DFT results

r2SCAN meta-GGA predicts that a random alloy of Ti3Al0.75In0.25C (Pm-3m) has a mean Ti–Al NN distance of 2.94 angstrom and a mean Ti–In NN distance of 3.00 angstrom.